First-principles data

In1 S3 Y1 [Pnma, #62] by r²SCAN -> shear modulus 37 GPa, Young's modulus 97 GPa
Co2 Gd2 O7 Sr1 [P2_1, #4] by r2SCAN+U -> largest spin moment within a sphere 6.85 μB, mean spin splitting in the top 1 eV of filled states 0.034 eV, mean spin splitting in the bottom 1 eV of empty states 0.010 eV
Al1 Co3 Mo4 Nb8 [Pm-3m, #221] by PBEsol -> computed band gap 0.00 eV
C16H8Br6IS12 [P-1, #2] by r2SCAN+rVV10 -> states at Fermi level with spin-orbit coupling 0.11 per eV per atom